DFT results

According to PET-OMat-S (machine-learned potential), PtCuOSe (space group R3m, #160) has a unit cell volume (hexagonal axes, 12 atoms) of 176.1 Å³.

According to mBEEF, Nb$_2$TaAl (space group P4/mmm, #123) has a unit cell volume (4 atoms) of 67.83 Å³.